Calculated properties

NaAg2SnF8 (space group P2/m)
functional: r2SCAN+rVV10
maximum sphere-projected spin moment: 0.30 μ_B

Mg14CrVO16 (space group P4/mmm)
functional: r2SCAN+U
maximum sphere-projected spin moment: 3.17 μ_B

LaGdO2 (space group R-3m)
functional: r2SCAN meta-GGA
maximum sphere-projected spin moment: 6.86 μ_B

TaFeCoAl (space group F-43m)
functional: r2SCAN meta-GGA
maximum sphere-projected spin moment: 1.37 μ_B

CoPt3O6 (space group Cmmm)
functional: r2SCAN+U
maximum sphere-projected spin moment: 2.66 μ_B

NbMnB2 (space group Pnma)
functional: r2SCAN meta-GGA
maximum sphere-projected spin moment: 1.64 μ_B
avg. spin splitting (VBM − 1 eV to VBM): 0.065 eV
average spin splitting within 1 eV above the conduction band minimum: 0.067 eV
maximal spin polarization P of the charge current: 23 %
relative energy of the lowest-lying non-altermagnetic spin structure (lowest altermagnet taken as zero): 9.0 meV per magnetic atom